Simulation summary

Task: estimate the r2SCAN+U on a learned potential's paths result for O migration by the vacancy mechanism in wolframite-type NiMoO4 (P2/c) (charge: -2, path: the easiest).
Answer: migration barrier 1.05 eV

Task: estimate the r2SCAN result for Na_i diffusion in SiO2 (P3221, No. 154) (α-quartz, +1 charge state).
Answer: [0 0 1] migration barrier 0.12 eV and upper limit on E_mig for 3D diffusion 0.95 eV

Q: What does HSE06 give for K_i diffusion in Si2N2O (orthorhombic, +1 charge state) (remark: this method missed its lab check)?
A: The [0 0 1] migration barrier is 0.90 eV.

Q: What does RPA+ on r2SCAN's orbitals give for N_i diffusion in La2O3 (hexagonal, +3 charge state) (remark: this method missed its lab check)?
A: The (0 0 1) in-plane migration barrier is 0.49 eV.